First-principles data

InNaSe$_{2}$ in P$\bar{3}$m1, No. 164 by r2SCAN → static dielectric constant κ 15.1
Cu(111)–SrO(001) (rock salt type) interface by r2SCAN+rVV10 (remark: this method failed a lab check: a work of adhesion's change between two substrates) → ideal work of separation (W$_{sep}$) 0.82 J m-2, adhesion work (no more than twice the surface energy of the metal) 0.82 J m-2, contact angle 124 degrees
Y5PtCu2 in I4/mcm by r2SCAN → D(E$_{F}$) with spin-orbit interaction 0.96 per eV per atom, cohesion energy calculated with SO coupling 4.62 eV per atom
MoF$_{3}$ in C2/m, No. 12 by r2SCAN+rVV10 → lattice parameter a 4.564 Å, unit-cell edge length b 7.903 Å, lattice constant c 5.312 Å, calculated density 5.540 g/cm³, mean nearest-neighbour distance 2.035 Å, cell angle beta (conventional cell) 106.8 degrees; vs observed: MoF3 (hexagonal, R-3c): density 4.64 g/cm³ (298 K)
K$_{3}$PS$_{4}$ in Pnma, No. 62, calculated at 300 K by r2SCAN+rVV10 → frequency below which phonons contribute 50% of κ$_{L}$ in 100 nm grains 36 cm⁻¹, frequency below which phonons contribute 90% of κ$_{L}$ in 100 nm grains 108 cm⁻¹
β-Rb$_{2}$CO$_{3}$ by HSE06 → calculated direct gap E$_{g}$^dir 5.03 eV, calculated band gap in the presence of spin-orbit coupling 5.03 eV
BiBa$_{3}$P in P2$_{1}$/c, No. 14 by r2SCAN+rVV10 shifted to the HSE06 gap → refractive index n (λ → ∞) 3.08, electronic contribution to the dielectric constant 9.51, index of refraction at 589 nm 3.45, optical anisotropy Δn in the long-wavelength limit 0.207, double refraction for 589 nm light 0.510, lowest photon energy with direct absorption coefficient α$_{dir}$ ≥ 1 μm⁻¹ 1.34 eV
Nb$_{2}$ZrGe in Cmcm, No. 63 by r2SCAN → per-atom electron population of the occupied Ge(4p) states 3.0, DOS-weighted average of E − E$_{F}$ over occupied Ge 4p states -2.97 eV
SnInNb$_{14}$ in Cmmm, No. 65 by r2SCAN → closest Nb–Nb contact distance 2.80 Å, Nb–In nearest-neighbor distance 2.89 Å, Nb–Sn nearest-neighbor distance 2.89 Å
NiSb2 in Fm-3m by r2SCAN → electronic DOS in a window of about ±0.2 eV centered on the Fermi energy 0.331 states/eV per atom, average Fermi velocity 5.726 10⁵ m/s
NpTa3O10 in Fddd by r2SCAN+U → enthalpy of formation -3.25 eV per atom
FeAs$_{2}$(010) [Pnnm] contacted by Pd$_{2}$B(101) [Pnnm] by r2SCAN+rVV10 with HSE06 band edges (remark: this method failed a lab check: a barrier's change between two metals on one substrate) → n-type Schottky barrier 0.392 eV, p-type Schottky barrier 0.932 eV
cubic double perovskite TaAlSr$_{2}$O$_{6}$ by r2SCAN → enthalpy of formation -3.37 eV per atom
AuTeSe$_{4}$ in C2/m, No. 12 by r2SCAN+rVV10 → D(E$_{F}$) with spin-orbit interaction 0.41 per eV per atom
Pca21 HfO2(110) on Fm-3m ZrO2(110) by r2SCAN+rVV10 → separation work 3.76 J m-2, minimum atom–atom distance between film and substrate 2.12 Å, interface dipole 0.42 eV
SnMnCa$_{2}$Se$_{4}$ in P2/m, No. 10, neutral missing Ca atom (site 2 of 2), 32 atoms/cell by PBEsol+DMFT → highest long-lived on-site d-electron moment in the paramagnetic (PM) phase 4.847 μB, largest instantaneous d-shell magnetic moment 4.863 μB